Formula  Symmetry  Case  Theory  r2SCAN+U BTE lattice thermal conductivity κ_lat at room temperature, averaged over x, y and z [W/mK]  κ_lat along the lowest-conductivity axis (T = 300 K, BTE, r²SCAN+U) [W/mK]  Ratio of maximum to minimum directional lattice thermal conductivity at room temperature from the Boltzmann transport equation with r2SCAN+U  r2SCAN+U BTE mode-averaged phonon linewidth normalized by frequency at room temperature [%]  Relative contribution of phonon coherences to the lattice thermal conductivity at room temperature (BTE, r2SCAN+U) [%]  Average lattice thermal conductivity at room temperature for a grain size of 20 nm (r2SCAN+U) [W/mK]
Be5Cu2O8Si  P2/m, No. 10  temperature: 300, grain: 20  Boltzmann equation in r²SCAN+U  13.02  10.93  1.30  3.71  6.64  6.1